{"formula": "Zr4FeCu3", "sg": "P4/mmm", "xc": "HSE06", "magnetic moment [μB/formula unit]": 2.19}
{"formula": "Sc5HfN4", "sg": "C2/m", "xc": "r2SCAN", "magnetic moment [μB/formula unit]": 0.00}
{"formula": "PaNi2Ir3", "sg": "P6/mmm", "xc": "r2SCAN", "magnetic moment [μB/formula unit]": 0.00}
{"formula": "LiSrTiH6", "sg": "F-43m", "xc": "PBEsol", "remark": "another spin order may be lower", "magnetic moment [μB/formula unit]": 1.00}
{"formula": "Cs₂MnCl₄", "sg": "I4/mmm", "xc": "PBE", "magnetic moment [μB/formula unit]": 0.00}
{"formula": "Nd₂Ni₄AlSi₃", "sg": "P4̄m2", "xc": "PBEsol+SOC", "remark": "another spin order may be lower", "magnetic moment [μB/formula unit]": 6.53}
{"formula": "BaNd2S4", "sg": "I-42d", "xc": "HSE06", "remark": "4f moments left out", "magnetic moment [μB/formula unit]": 0.00}
{"formula": "Fe₃P", "sg": "I4̄", "xc": "LAK", "magnetic moment [μB/formula unit]": 8.49}
{"formula": "NiFe", "sg": "R3̄m", "xc": "LDA", "magnetic moment [μB/formula unit]": 3.03}
{"formula": "Co₄Ni₂Al₃In₃", "sg": "I4/mmm", "xc": "LDA", "remark": "another spin order may be lower", "magnetic moment [μB/formula unit]": 1.29}
{"formula": "Sc₄NiTe₂", "sg": "I4/mcm", "xc": "PBE", "magnetic moment [μB/formula unit]": 0.36}
{"formula": "BaBi₃Fe₄O₁₂", "sg": "Pm", "xc": "r2SCAN+U", "magnetic moment [μB/formula unit]": 0.00}